Computed values

Q: What does AMSET without the carriers' screening of phonons (r²SCAN's bands fitted to HSE06's, with spin-orbit coupling) give for chalcopyrite BeSnP<sub>2</sub>?
A: The mobility of holes at 900 K by AMSET is 56 cm²/(V s), the peak power factor with holes at 900 K by AMSET is 62.4 μW/(cm K²), the Seebeck coefficient with 10¹⁹ holes per cm³ at 900 K by AMSET is 462 μV/K, the peak figure of merit with holes at 900 K for an assumed lattice is 1.85, the mobility of holes at 900 K by AMSET along the second-best axis is 57 cm²/(V s) and the rate at which polar phonons scatter holes in the pure crystal at 900 K is 60.9 per ps.